Calculated properties

Al4ZnRu3 (P4/mmm) by r²SCAN → volume of the unit cell (Z = 1) 108.1 Å³
Al5Sc2Y3B20 (C2/m) by r²SCAN → volume of the unit cell 1183 Å³, number of atoms in the cell 120, volume per atom 9.860 Å³
Cr4W (I4/m) by MACE-MPA-0 (machine-learned potential) → volume of the unit cell (10 atoms) 128.2 Å³
UHg2 (P6/mmm) by HSE06 → volume of the unit cell 69.29 Å³, number of atoms in the cell 3, volume per atom 23.10 Å³
Al3CuSc2 (R-3m) by r²SCAN → volume of the unit cell (hexagonal axes) 306.7 Å³, number of formula units Z 3
Ge2IrO6 (P-421m) by r²SCAN → volume of the unit cell (72 atoms) 702.7 Å³, volume per atom 9.760 Å³
BiMg2O6H3 (Cm) by r2SCAN+rVV10 → volume of the unit cell 241.0 Å³, number of atoms in the cell 24
Cd5MgSTe5 (P3m1) by r²SCAN → volume of the unit cell 399.5 Å³, number of formula units Z 1
SnZnLi2 (Fm-3m) by r²SCAN → volume of the unit cell 267.5 Å³, number of formula units Z 4, volume per atom 16.72 Å³
Al2Ni2Er3Si2 (Amm2) by r²SCAN → volume of the unit cell 316.3 Å³, number of formula units Z 2
MnSn2Te4 (C2/m) by PBEsol → volume of the unit cell 404.5 Å³, number of formula units Z 2
AlAuZnO4 (R3m) by PBEsol → volume of the unit cell (hexagonal axes, Z = 3) 238.1 Å³